Compound  Space group  Functional  Ps [μC/cm2]  Upper-bound estimate of the polarization reversal barrier Eb [meV atom⁻¹]  Polar well depth ΔE per atom (upper bound) [meV atom⁻¹]  Ideal polarisation reversal field (upper limit) [MV/cm]  Nonpolar reference energy per atom above the polar state [meV atom⁻¹]
Sn₂P₂Se₆ (tin selenohypodiphosphate)  Pc, #7  r2SCAN+rVV10  27.8  7.4  2.3  6.5  2.3
HgCd2SeS2  Cmc21  r2SCAN+rVV10  51.8  90.9  90.9  22.6  90.9